Calculated properties

Within PET-MAD-S 1.6 (machine-learned potential), Ta2GaC (R-3m, No. 166) is found to have a conventional cell volume (hexagonal axes, Z = 3) of 170.2 Å³. Hf2ZrCN2 (P3m1, No. 156) was studied in rev-vdW-DF2, where its cell volume (6 atoms) equals 71.72 Å³. ordered Cs0.5Rb0.5NaSe0.5Te0.5 (P4mm, No. 99) was studied in PET-MAD-S 1.6 (machine-learned potential), where its volume of the unit cell (6 atoms) equals 212.0 Å³. Within r²SCAN+D3(BJ), Ba2GaO3Br (P4/nmm, No. 129) is found to have a cell volume (Z = 2) of 259.6 Å³. TlGaS2 (P3m1, No. 156) was studied in MACE-MPA-0+D3(BJ) (machine-learned potential), where its unit-cell volume (Z = 2) equals 197.4 Å³. Within PET-OMat-S (machine-learned potential), PbGa2H2 (P-3m1) is found to have a volume of the unit cell of 81.34 Å³ and a number of atoms in the cell of 5. Ga6PAs5 (P3m1, No. 156) was studied in r²SCAN+D3(BJ)-ATM, where its cell volume V (Z = 1) equals 264.8 Å³. V3Ge2Si4 (C222, No. 21) was studied in r2SCAN meta-GGA, where its unit cell volume equals 236.3 Å³, its number of formula units Z equals 2 and its volume per atom equals 13.13 Å³. Sc4RuAu2Ga (R-3m, No. 166) was studied in HSE06 hybrid DFT, where its unit cell volume (hexagonal axes, 24 atoms) equals 444.9 Å³ and its volume per atom equals 18.54 Å³. Within r2SCAN meta-GGA, CaAg4PbBi2Cr16O56 (I4, No. 79) is found to have a cell volume (Z = 2) of 2307 Å³. Within r2SCAN meta-GGA, Ag4Cu (Immm) is found to have a cell volume (10 atoms) of 161.8 Å³. Sr2Ga2SiO7 (P21, No. 4) was studied in r2SCAN meta-GGA, where its unit cell volume (24 atoms) equals 338.2 Å³ and its volume per atom equals 14.09 Å³. Within r²SCAN+U, Ni5VO8 (F-43m, No. 216) is found to have a unit-cell volume of 563.4 Å³ and a number of formula units Z of 4. Within PET-MAD-S 1.6 (machine-learned potential), wurtzite GaP is found to have a cell volume (Z = 2) of 80.96 Å³ and a volume per atom of 20.24 Å³. Within DFT (PBE), Mn5NiP4 (Cmc21, No. 36) is found to have a unit-cell volume of 471.6 Å³, a number of formula units Z of 4 and a volume per atom of 11.79 Å³. Within r2SCAN meta-GGA, RaCuNbS4 (I-4, No. 82) is found to have a unit cell volume (Z = 2) of 352.2 Å³. CaMg2Ga2 (I4/mmm, No. 139) was studied in PET-OMat-S (machine-learned potential), where its unit cell volume (Z = 2) equals 229.8 Å³. Na2MnCl4 (Pbam) was studied in r²SCAN+U, where its cell volume V equals 316.5 Å³ and its number of atoms in the cell equals 14. Within DFT (PBE), Co2FeAl (Fm-3m) is found to have a unit-cell volume of 186.3 Å³ and a number of formula units Z of 4. RbNa2Au3BiAs (R3m, No. 160) was studied in r2SCAN meta-GGA, where its volume of the conventional unit cell (hexagonal axes) equals 634.8 Å³ and its number of formula units Z equals 3. Within BEEF-vdW, ScAgTe2 (P-4m2, No. 115) (remark: doubtful: it relaxed to a cell whose proportions differ from the given one's by over 8%) is found to have a unit-cell volume (Z = 1) of 141.0 Å³. Within r2SCAN meta-GGA, Ni8RhGa (Cmmm, No. 65) is found to have a volume of the unit cell of 223.6 Å³ and a number of atoms in the cell of 20. Ni2Sn3 (P-3m1) was studied in HISS (remark: doubtful: it relaxed to a cell whose proportions differ from the given one's by over 8%), where its unit cell volume equals 91.16 Å³ and its number of atoms in the cell equals 5. ordered ZrSiTe0.5Se0.25S0.25 (Imm2, No. 44) was studied in MACE-MPA-0 (machine-learned potential), where its unit cell volume equals 501.5 Å³ and its number of atoms in the cell equals 24. Hf4AlC2Se (P-6m2) was studied in DFT (PBEsol), where its conventional cell volume (Z = 1) equals 127.1 Å³. Within DFT (PBEsol), Ni2CuIn2 (P3m1, No. 156) is found to have a unit-cell volume (Z = 1) of 77.97 Å³. Within r²SCAN+U, MgVSiO4 (P4122, No. 91) is found to have a unit cell volume (28 atoms) of 271.3 Å³. Within EAM (force field), A15 Mo3Pt (Pm-3n, No. 223) is found to have a unit cell volume of 128.3 Å³ and a number of atoms in the cell of 8. TiRuFeGe (F-43m, No. 216) was studied in SevenNet-0 (machine-learned potential), where its unit cell volume equals 212.5 Å³, its number of formula units Z equals 4 and its volume per atom equals 13.28 Å³. Ti4Ta4CrMo (P-1, No. 2) was studied in HSE06 hybrid DFT, where its unit-cell volume equals 166.9 Å³ and its number of formula units Z equals 1. Within vdW-DF2, RhGa3 (P42/mnm, No. 136) is found to have a cell volume (Z = 4) of 327.8 Å³ and a volume per atom of 20.49 Å³. Within HSE06 hybrid DFT, Ga2MoO6 (P42/mnm) is found to have a volume of the conventional unit cell of 184.9 Å³, a number of atoms in the cell of 18 and a volume per atom of 10.27 Å³.